When hexagonal Ag3BeGaSnO6 (No. 188) (no spin) is calculated with r2SCAN, the formation energy is -1.36 eV per atom.

We ran r2SCAN on Ba2Rh5As4 (Fmmm) and found that its interband ε2 (3 eV) is 10 and its interband ε2 (5 eV) is 6.0.

When a 2D sheet of CrSCl (two layers, parallel, Cl over Cl) is calculated with HSE06 (remark: doubtful), the ionization potential is 7.88 eV.

We ran r2SCAN on orthorhombic PbSnO4 (No. 65) and found that its energy above hull is 17 meV/atom, its cohesive energy is 4.31 eV/atom, its density is 8.26 g/cm³ and its formation energy with spin-orbit coupling is -1.353 eV/atom.

We ran HSE06 on rhombohedral CaCrTi(PO4)3 (No. 161) and found that its sizes of the largest moments within atomic spheres (Cr) is 2.42 μB.

When tetragonal HfRu2As2 (No. 139) is calculated with PBEsol, the density of states within about 0.2 eV of the Fermi level is 0.392 states/eV per atom.

We ran r2SCAN on rhombohedral LaRhB (No. 160) and found that its formation energy is -0.46 eV per atom.

We ran r2SCAN on NaZnUN3 (P21/m) and found that its nearest neighbours (Zn–N) is 1.95 Å, its nearest neighbours (U–N) is 2.10 Å and its nearest neighbours (Na–N) is 2.44 Å.